Simulation summary

Compound	Space group	Theory	Result
monoclinic Ba2ZnInN	P21/m	r2SCAN+rVV10	main component Vzz of the EFG tensor at Zn -13.7 ×10²¹ V/m²; asymmetry parameter η of the Zn EFG tensor 0.54; magnitude of the Zn quadrupole coupling constant 40.4 MHz; Zn NQR frequency ν_NQR (highest line) 11.5 MHz; main component Vzz of the EFG tensor at In -22.6 ×10²¹ V/m²; asymmetry parameter η of the In EFG tensor 0.59
orthorhombic Cu2NiTeO6	I212121	r2SCAN+U	main component Vzz of the EFG tensor at Te -3.14 ×10²¹ V/m²; asymmetry parameter η of the Te EFG tensor 0.38
tetragonal CaY4Al5	P4/mmm	r2SCAN	main component Vzz of the EFG tensor at Ca -0.50 ×10²¹ V/m²; asymmetry parameter η of the Ca EFG tensor 0.00; magnitude of the Ca quadrupole coupling constant 0.492 MHz; Ca NQR frequency ν_NQR (highest line) 0.105 MHz
Sr2TeSe	R3m	r2SCAN+rVV10	main component Vzz of the EFG tensor at Te 3.78 ×10²¹ V/m²; asymmetry parameter η of the Te EFG tensor 0.00; main component Vzz of the EFG tensor at Se -2.77 ×10²¹ V/m²; asymmetry parameter η of the Se EFG tensor 0.00
tetragonal Ni2IrZn4	I4/mmm	r2SCAN	main component Vzz of the EFG tensor at Ni -2.95 ×10²¹ V/m²; asymmetry parameter η of the Ni EFG tensor 0.81; magnitude of the Ni quadrupole coupling constant 11.6 MHz; Ni NQR frequency ν_NQR (highest line) 6.38 MHz; asymmetry parameter η of the Zn EFG tensor 1
BaCuIrO6	C2	r2SCAN	main component Vzz of the EFG tensor at Ba -8.51 ×10²¹ V/m²; asymmetry parameter η of the Ba EFG tensor 0.42; magnitude of the Ba quadrupole coupling constant 48.6 MHz; Ba NQR frequency ν_NQR (highest line) 25.0 MHz; main component Vzz of the EFG tensor at Cu -15.4 ×10²¹ V/m²; asymmetry parameter η of the Cu EFG tensor 0.05
Ca2MnWO6	R3	r2SCAN+U	main component Vzz of the EFG tensor at Mn 1.96 ×10²¹ V/m²; asymmetry parameter η of the Mn EFG tensor 0.00; magnitude of the Mn quadrupole coupling constant 15.6 MHz; Mn NQR frequency ν_NQR (highest line) 4.69 MHz; main component Vzz of the EFG tensor at W 5.02 ×10²¹ V/m²; asymmetry parameter η of the W EFG tensor 0.01
monoclinic BaTi2TeO8	C2/m	r2SCAN	main component Vzz of the EFG tensor at Ba -14.7 ×10²¹ V/m²; asymmetry parameter η of the Ba EFG tensor 0.57; magnitude of the Ba quadrupole coupling constant 83.8 MHz; Ba NQR frequency ν_NQR (highest line) 44.1 MHz; main component Vzz of the EFG tensor at Ti -2.84 ×10²¹ V/m²; asymmetry parameter η of the Ti EFG tensor 0.76
In4Ga	P4/nbm	r2SCAN	main component Vzz of the EFG tensor at In 2.22 ×10²¹ V/m²; asymmetry parameter η of the In EFG tensor 0.14; magnitude of the In quadrupole coupling constant 41.5 MHz; In NQR frequency ν_NQR (highest line) 6.90 MHz; main component Vzz of the EFG tensor at Ga 0.87 ×10²¹ V/m²; asymmetry parameter η of the Ga EFG tensor 0.00
tetragonal Ca2Mg2As2O	I4/mmm	r2SCAN	main component Vzz of the EFG tensor at O -1.66 ×10²¹ V/m²; asymmetry parameter η of the O EFG tensor 0.00; magnitude of the O quadrupole coupling constant 1.03 MHz; O NQR frequency ν_NQR (highest line) 0.309 MHz
monoclinic InAtBr2	C2/m	r2SCAN+rVV10	main component Vzz of the EFG tensor at In 1.68 ×10²¹ V/m²; asymmetry parameter η of the In EFG tensor 0.01; magnitude of the In quadrupole coupling constant 31.3 MHz; In NQR frequency ν_NQR (highest line) 5.22 MHz; main component Vzz of the EFG tensor at At -109 ×10²¹ V/m²; asymmetry parameter η of the At EFG tensor 0.24
La6N5S	C2/m	r2SCAN	main component Vzz of the EFG tensor at S 0.37 ×10²¹ V/m²; asymmetry parameter η of the S EFG tensor 0.66; magnitude of the S quadrupole coupling constant 0.614 MHz; S NQR frequency ν_NQR (highest line) 0.328 MHz
orthorhombic C3H10N2TeZn	Pbcm	r2SCAN+rVV10	main component Vzz of the EFG tensor at N -6.54 ×10²¹ V/m²; asymmetry parameter η of the N EFG tensor 0.38; magnitude of the N quadrupole coupling constant 3.23 MHz; N NQR frequency ν_NQR (highest line) 2.73 MHz; main component Vzz of the EFG tensor at Zn 2.32 ×10²¹ V/m²; asymmetry parameter η of the Zn EFG tensor 0.43
monoclinic VOF (vanadium(III) oxyfluoride)	P21/c	r2SCAN+U	main component Vzz of the EFG tensor at V 3.16 ×10²¹ V/m²; asymmetry parameter η of the V EFG tensor 0.42; magnitude of the V quadrupole coupling constant 3.98 MHz; V NQR frequency ν_NQR (highest line) 0.837 MHz; main component Vzz of the EFG tensor at O -1.59 ×10²¹ V/m²; asymmetry parameter η of the O EFG tensor 0.81
tetragonal Rb2KZrOF5	I4mm	r2SCAN	main component Vzz of the EFG tensor at Rb 2.54 ×10²¹ V/m²; asymmetry parameter η of the Rb EFG tensor 0.74; magnitude of the Rb quadrupole coupling constant 8.21 MHz; Rb NQR frequency ν_NQR (highest line) 4.46 MHz; main component Vzz of the EFG tensor at K -0.95 ×10²¹ V/m²; asymmetry parameter η of the K EFG tensor 0.00
monoclinic OsSbS	P21/c	r2SCAN	main component Vzz of the EFG tensor at Sb 42.6 ×10²¹ V/m²; asymmetry parameter η of the Sb EFG tensor 0.14; magnitude of the Sb quadrupole coupling constant 559 MHz; Sb NQR frequency ν_NQR (highest line) 167 MHz; main component Vzz of the EFG tensor at S -2.60 ×10²¹ V/m²; asymmetry parameter η of the S EFG tensor 0.76
orthorhombic Y3Sc	Cmcm	r2SCAN	main component Vzz of the EFG tensor at Sc -0.10 ×10²¹ V/m²; asymmetry parameter η of the Sc EFG tensor 0.33; magnitude of the Sc quadrupole coupling constant 0.521 MHz; Sc NQR frequency ν_NQR (highest line) 0.110 MHz
monoclinic FeV2Se4	Cm	r2SCAN	main component Vzz of the EFG tensor at Fe -5.98 ×10²¹ V/m²; asymmetry parameter η of the Fe EFG tensor 0.04
Ti4CoCu	P4/mmm	r2SCAN	main component Vzz of the EFG tensor at Co -0.58 ×10²¹ V/m²; asymmetry parameter η of the Co EFG tensor 0.00; magnitude of the Co quadrupole coupling constant 5.91 MHz; Co NQR frequency ν_NQR (highest line) 1.27 MHz; main component Vzz of the EFG tensor at Cu -3.92 ×10²¹ V/m²; asymmetry parameter η of the Cu EFG tensor 0.00
tetragonal RuPdIn2	P4/mmm	r2SCAN	main component Vzz of the EFG tensor at Ru 2.06 ×10²¹ V/m²; asymmetry parameter η of the Ru EFG tensor 0.00; magnitude of the Ru quadrupole coupling constant 23.0 MHz; Ru NQR frequency ν_NQR (highest line) 6.89 MHz; main component Vzz of the EFG tensor at Pd -4.20 ×10²¹ V/m²; asymmetry parameter η of the Pd EFG tensor 0.00
triclinic C9H12ClN3O4	P-1	r2SCAN+rVV10	main component Vzz of the EFG tensor at Cl -3.40 ×10²¹ V/m²; asymmetry parameter η of the Cl EFG tensor 0.96; magnitude of the Cl quadrupole coupling constant 6.72 MHz; Cl NQR frequency ν_NQR (highest line) 3.84 MHz
AgGaGeS4	I-4	r2SCAN	main component Vzz of the EFG tensor at Ge 1.66 ×10²¹ V/m²; asymmetry parameter η of the Ge EFG tensor 0.00; magnitude of the Ge quadrupole coupling constant 7.85 MHz; Ge NQR frequency ν_NQR (highest line) 1.31 MHz; main component Vzz of the EFG tensor at S 12.7 ×10²¹ V/m²; asymmetry parameter η of the S EFG tensor 0.99
Y8GeP3S4	R-3m	r2SCAN	main component Vzz of the EFG tensor at Ge 0.48 ×10²¹ V/m²; asymmetry parameter η of the Ge EFG tensor 0.00; magnitude of the Ge quadrupole coupling constant 2.26 MHz; Ge NQR frequency ν_NQR (highest line) 0.376 MHz; main component Vzz of the EFG tensor at P 0.71 ×10²¹ V/m²; asymmetry parameter η of the P EFG tensor 0.62
hexagonal Ti6RhGe2	P-62m	r2SCAN	main component Vzz of the EFG tensor at Rh 19.5 ×10²¹ V/m²; asymmetry parameter η of the Rh EFG tensor 0.00; main component Vzz of the EFG tensor at Ge 10.3 ×10²¹ V/m²; asymmetry parameter η of the Ge EFG tensor 0.02; magnitude of the Ge quadrupole coupling constant 48.9 MHz; Ge NQR frequency ν_NQR (highest line) 8.15 MHz